We ran G0W0's levels and their symmetry (from r2SCAN, with HSE06's spin-orbit coupling) on hafnium diarsenide (Pnma) (start: r²SCAN) and found that its margin of the class by G0W0 is 0.08 eV and its inversion energy by G0W0 (negative if inverted) is 0.08 eV.